{"compound": "kyawthuite (BiSbO4)", "method": "PBEsol", "volume of the unit cell [Å³]": 313.7, "number of formula units Z": 4}
{"compound": "AlGa2P2As", "space_group": "Imm2", "method": "PET-OMAD-S (machine-learned potential)", "volume of the conventional unit cell (12 atoms) [Å³]": 252.3}
{"compound": "CdZn2O3", "space_group": "I-4m2", "method": "MACE-MPA-0 (machine-learned potential)", "unit cell volume (12 atoms) [Å³]": 165.5}
{"compound": "PtLa2RaO5", "space_group": "P4/mbm", "method": "r2SCAN", "unit-cell volume (18 atoms) [Å³]": 288.9}
{"compound": "Pb2CaSb2", "space_group": "P-3m1", "method": "PBEsol", "volume of the conventional unit cell [Å³]": 164.8, "number of formula units Z": 1, "volume per atom [Å³]": 32.96}
{"compound": "PtRu3", "space_group": "Pmm2", "method": "MACE-MPA-0 (machine-learned potential)", "unit cell volume (4 atoms) [Å³]": 56.58}
{"compound": "Zn2AlO6As", "space_group": "P2/c", "method": "r2SCAN+rVV10", "unit cell volume (80 atoms) [Å³]": 824.8}
{"compound": "WV4", "space_group": "R-3m", "method": "r2SCAN", "cell volume V (hexagonal axes, Z = 3) [Å³]": 206.7}
{"compound": "CsZr12Ge12Sb8Te4", "space_group": "Cmmm", "method": "r2SCAN+rVV10", "cell volume V (74 atoms) [Å³]": 1730, "volume per atom [Å³]": 23.38}
{"compound": "Cd3BaS4", "space_group": "Pm-3m", "method": "MACE-MPA-0 (machine-learned potential)", "cell volume V (Z = 1) [Å³]": 196.1, "volume per atom [Å³]": 24.52}
{"compound": "C20H24N4O8", "space_group": "P-1", "method": "r2SCAN+rVV10", "unit cell volume (Z = 1) [Å³]": 496.7}
{"compound": "AgLaSb2", "space_group": "P4/nmm", "method": "PBEsol", "volume of the unit cell [Å³]": 204.4, "number of atoms in the cell": 8, "volume per atom [Å³]": 25.55}
{"compound": "Hf4N3", "space_group": "I4/mmm", "method": "PBEsol", "unit-cell volume (14 atoms) [Å³]": 181.9, "volume per atom [Å³]": 12.99}
{"compound": "NbVK2O6", "space_group": "Fm-3m", "method": "r2SCAN", "unit cell volume (40 atoms) [Å³]": 472.1}
{"compound": "ordered Ba0.5Sr0.5TiO3", "space_group": "P4mm", "method": "SevenNet-0 (machine-learned potential)", "unit cell volume [Å³]": 129.6, "number of atoms in the cell": 10}
{"compound": "PtSnHfS6", "space_group": "P3m1", "method": "rev-vdW-DF2", "unit cell volume (9 atoms) [Å³]": 190.6}
{"compound": "Sn4Ge3C", "space_group": "P-43m", "method": "PBE", "unit cell volume (Z = 1) [Å³]": 209.9}
{"compound": "NbTi3Li2N6", "space_group": "C2/m", "method": "r2SCAN", "conventional cell volume (24 atoms) [Å³]": 228.2}
{"compound": "Au6TeS2", "space_group": "P4_2/nnm", "method": "HSEsol", "volume of the conventional unit cell [Å³]": 485.3, "number of formula units Z": 2, "volume per atom [Å³]": 26.96}
{"compound": "ordered Bi2S1.5Te1.5", "space_group": "R3m", "method": "r2SCAN+D3(BJ)", "conventional cell volume (hexagonal axes, 30 atoms) [Å³]": 905.5}
{"compound": "TlPb2BiO4", "space_group": "P4/nmm", "method": "r2SCAN+rVV10", "unit cell volume (16 atoms) [Å³]": 423.2}
{"compound": "AgGa5Se8", "space_group": "P1", "method": "r2SCAN+rVV10", "cell volume (Z = 1) [Å³]": 341.9}
{"compound": "Pd2PtLi", "space_group": "Cmmm", "method": "r2SCAN", "cell volume V (8 atoms) [Å³]": 113.7, "volume per atom [Å³]": 14.22}
{"compound": "ordered NbZr0.5Ti0.5N2", "space_group": "P3m1", "method": "vdW-DF3-opt2", "volume of the unit cell (8 atoms) [Å³]": 85.17}
{"compound": "Ni2MnTi3P6O24", "space_group": "R3", "method": "r2SCAN+U", "cell volume (hexagonal axes, 108 atoms) [Å³]": 1304}
{"compound": "ordered Zr0.5Hf0.5Mo2N3", "space_group": "P-3m1", "method": "PBEsol", "volume of the conventional unit cell [Å³]": 124.9, "number of atoms in the cell": 12}
{"compound": "ordered LiBa0.5Ca0.5As", "space_group": "P-3m1", "method": "PBEsol", "volume of the conventional unit cell (6 atoms) [Å³]": 137.4}
{"compound": "Pt2NbSi3", "space_group": "Pmc2_1", "method": "LDA", "volume of the conventional unit cell (Z = 2) [Å³]": 179.0}
{"compound": "ordered ZnSe0.5Te0.5", "space_group": "R3m", "method": "PBE+D3", "unit cell volume (hexagonal axes, 12 atoms) [Å³]": 305.8}
{"compound": "Ca9As2S6", "space_group": "Pnma", "method": "r2SCAN", "unit cell volume [Å³]": 1686, "number of atoms in the cell": 68}
{"compound": "TbN", "space_group": "Fm-3m", "method": "r2SCAN+rVV10", "unit cell volume (8 atoms) [Å³]": 118.5}
{"compound": "Ni4Ti3Ge2Si2", "space_group": "Immm", "method": "r2SCAN", "volume of the unit cell [Å³]": 290.4, "number of formula units Z": 2}